crystal; symmetry; theory; result
N12Rb2Zn; Pca21, #29; r²SCAN; "average partial charge on rubidium by Bader partitioning 0.89 e; average partial charge on zinc by Bader partitioning 1.29 e; average partial charge on nitrogen by Bader partitioning -0.26 e"
lanthanum palladium tin phosphide (LaPd2SnP); P4/nmm, #129; r²SCAN; "average partial charge on lanthanum by Bader partitioning 1.63 e; average partial charge on palladium by Bader partitioning -0.57 e; average partial charge on tin by Bader partitioning 0.16 e; average partial charge on phosphorus by Bader partitioning -0.65 e"
Y2Zr2O5Se2; I4/mmm; r²SCAN; "average partial charge on yttrium by Bader partitioning 2.10 e; average partial charge on zirconium by Bader partitioning 2.63 e; average partial charge on oxygen by Bader partitioning -1.38 e; average partial charge on selenium by Bader partitioning -1.29 e"
iron gold indium oxide (FeAu2InO6); C2/c, #15; r²SCAN+U; "average partial charge on iron by Bader partitioning 1.94 e; average partial charge on gold by Bader partitioning 1.21 e; average partial charge on indium by Bader partitioning 1.98 e; average partial charge on oxygen by Bader partitioning -1.06 e"
K4Pb3O8; R-3m; r²SCAN; "average partial charge on potassium by Bader partitioning 0.84 e; average partial charge on lead by Bader partitioning 2.01 e; average partial charge on oxygen by Bader partitioning -1.17 e"
Y-Ti-Ir compound Y2TiIr3; P63/mmc, #194; r²SCAN; "average partial charge on yttrium by Bader partitioning 1.64 e; average partial charge on titanium by Bader partitioning 1.34 e; average partial charge on iridium by Bader partitioning -1.54 e"
Y-Au-Zn compound YAuZn; P63/mmc, #194; r²SCAN; "average partial charge on yttrium by Bader partitioning 1.76 e; average partial charge on gold by Bader partitioning -1.60 e; average partial charge on zinc by Bader partitioning -0.16 e"
Ca-Ir-Zn compound Ca3Ir2Zn3; Pnma, #62; r²SCAN; "average partial charge on calcium by Bader partitioning 1.36 e; average partial charge on iridium by Bader partitioning -1.73 e; average partial charge on zinc by Bader partitioning -0.21 e"
SrIrO3; C2/c; r²SCAN; "average partial charge on strontium by Bader partitioning 1.67 e; average partial charge on iridium by Bader partitioning 1.56 e; average partial charge on oxygen by Bader partitioning -1.08 e"
Cr3Se8; R-3; r²SCAN; "average partial charge on chromium by Bader partitioning 1.23 e; average partial charge on selenium by Bader partitioning -0.46 e"
scandium gallium nitride (Sc3GaN); Pm-3m, #221; r²SCAN; "average partial charge on scandium by Bader partitioning 1.48 e; average partial charge on gallium by Bader partitioning -2.36 e; average partial charge on nitrogen by Bader partitioning -2.08 e"
Ni-Zr-Sn compound Ni2ZrSn; Fm-3m, #225; r²SCAN; "average partial charge on nickel by Bader partitioning -0.68 e; average partial charge on zirconium by Bader partitioning 1.50 e; average partial charge on tin by Bader partitioning -0.14 e"
rubidium strontium cadmium bromide (Rb3SrCd2Br9); P-3m1, #164; r²SCAN+rVV10; "average partial charge on rubidium by Bader partitioning 0.89 e; average partial charge on strontium by Bader partitioning 1.56 e; average partial charge on cadmium by Bader partitioning 1.11 e; average partial charge on bromine by Bader partitioning -0.72 e"
At2GeH2; C2/m, #12; r²SCAN+rVV10; "average partial charge on germanium by Bader partitioning 0.59 e; average partial charge on hydrogen by Bader partitioning -0.01 e; average partial charge on astatine by Bader partitioning -0.28 e"
CrGdOS2; C2/m, #12; r²SCAN; "average partial charge on gadolinium by Bader partitioning 2.05 e; average partial charge on chromium by Bader partitioning 1.48 e; average partial charge on oxygen by Bader partitioning -1.33 e; average partial charge on sulfur by Bader partitioning -1.11 e"
Ca-Au-Al compound CaAu6Al3; P1, #1; r²SCAN; "average partial charge on calcium by Bader partitioning 1.46 e; average partial charge on gold by Bader partitioning -1.17 e; average partial charge on aluminum by Bader partitioning 1.86 e"
GaAl2N3; Cm; r²SCAN; "average partial charge on gallium by Bader partitioning 1.65 e; average partial charge on aluminum by Bader partitioning 2.48 e; average partial charge on nitrogen by Bader partitioning -2.21 e"
strontium rhodium gallium germanide (SrRhGa4Ge2); P4/mmm, #123; r²SCAN; "average partial charge on strontium by Bader partitioning 1.38 e; average partial charge on rhodium by Bader partitioning -1.06 e; average partial charge on gallium by Bader partitioning 0.33 e; average partial charge on germanium by Bader partitioning -0.81 e"
Sc-Hf-Al compound Sc5HfAl3; P63/mcm, #193; r²SCAN; "average partial charge on scandium by Bader partitioning 1.22 e; average partial charge on hafnium by Bader partitioning 0.35 e; average partial charge on aluminum by Bader partitioning -2.16 e"
Lu2GeO5; Pnma; r²SCAN; "average partial charge on lutetium by Bader partitioning 2.24 e; average partial charge on germanium by Bader partitioning 2.50 e; average partial charge on oxygen by Bader partitioning -1.39 e"
calcium plutonium telluride (CaPu2Te4); I-42d, #122; r²SCAN+rVV10; "average partial charge on calcium by Bader partitioning 1.46 e; average partial charge on plutonium by Bader partitioning 1.56 e; average partial charge on tellurium by Bader partitioning -1.15 e"
Sr2InRuO6; Fm-3m; r²SCAN; "average partial charge on strontium by Bader partitioning 1.65 e; average partial charge on indium by Bader partitioning 2.03 e; average partial charge on ruthenium by Bader partitioning 2.17 e; average partial charge on oxygen by Bader partitioning -1.25 e"
La-Mg-Ni-Ga compound LaMgNiGa2; Imm2, #44; r²SCAN; "average partial charge on lanthanum by Bader partitioning 1.45 e; average partial charge on magnesium by Bader partitioning 1.46 e; average partial charge on nickel by Bader partitioning -1.24 e; average partial charge on gallium by Bader partitioning -0.84 e"
barium rhodium germanide (BaRh2Ge2); P21/c, #14; r²SCAN; "average partial charge on barium by Bader partitioning 1.33 e; average partial charge on rhodium by Bader partitioning -0.70 e; average partial charge on germanium by Bader partitioning 0.04 e"
MgPd; P4/mmm; r²SCAN; "average partial charge on magnesium by Bader partitioning 1.58 e; average partial charge on palladium by Bader partitioning -1.58 e"
La-Rh compound La3Rh2; R-3c, #167; r²SCAN; "average partial charge on lanthanum by Bader partitioning 1.14 e; average partial charge on rhodium by Bader partitioning -1.71 e"
potassium lithium cerium sulfide (KLiCeS3); P21/m, #11; r²SCAN+rVV10; "average partial charge on potassium by Bader partitioning 0.84 e; average partial charge on lithium by Bader partitioning 0.87 e; average partial charge on cerium by Bader partitioning 1.96 e; average partial charge on sulfur by Bader partitioning -1.22 e"
Cu2Sb-type Mn2Sb; -; r²SCAN; "average partial charge on manganese by Bader partitioning 0.49 e; average partial charge on antimony by Bader partitioning -0.97 e"
Ta-W-Pt compound Ta4W3Pt; Pmmm, #47; r²SCAN; "average partial charge on tantalum by Bader partitioning 0.92 e; average partial charge on tungsten by Bader partitioning -0.68 e; average partial charge on platinum by Bader partitioning -1.65 e"
Y3Mg2RhIr2In; Amm2; r²SCAN; "average partial charge on yttrium by Bader partitioning 1.65 e; average partial charge on magnesium by Bader partitioning 1.44 e; average partial charge on rhodium by Bader partitioning -2.58 e; average partial charge on iridium by Bader partitioning -2.60 e; average partial charge on indium by Bader partitioning -0.06 e"
Th2Ni17-type Co17Yb2; -; r²SCAN; "average partial charge on ytterbium by Bader partitioning 1.43 e; average partial charge on cobalt by Bader partitioning -0.17 e"
Hf3NiCu2Al3; P-62m; r²SCAN; "average partial charge on hafnium by Bader partitioning 1.49 e; average partial charge on nickel by Bader partitioning -3.09 e; average partial charge on copper by Bader partitioning -2.36 e; average partial charge on aluminum by Bader partitioning 1.11 e"